First-principles data

C15H13F (Cc), point defect S_F
functional: r2SCAN+rVV10 with HSE06 band edges
unpaired electron count at charge 0: 1
unpaired electron count at charge -1: 0.00

ThK2SeS2 (C2/m), point defect F_Se
functional: r2SCAN+rVV10 with HSE06 band edges
remark: further charges may be stable
unpaired electron count at charge +1: 0.00
unpaired electron count at charge 0: 1

Cu3VTe3S (R3m), Cr on Cu's site
functional: r2SCAN with HSE06 band edges
unpaired electron count at charge +1: 4
unpaired electron count at charge 0: 5
unpaired electron count at charge -1: 4

CuLa3O2S3 (Pnma), point defect Mg_La, Wyck. 4c, x/a = 0.29, y/b = 0.25, z/c = 0.39
functional: r2SCAN with HSE06 band edges
remark: further charges may be stable
unpaired electron count at charge 0: 1
unpaired electron count at charge -1: 0.00